- LaMgCuP2 [P3m1], (11-20) slab, terminated by LaMgCuP2 over LaMgCuP2: r²SCAN calculated surface gap 0.72 eV
- YAgTe2 [P-421m], (001) surface, ending in 2 Te over Y: r2SCAN+rVV10 calculated surface gap 1.07 eV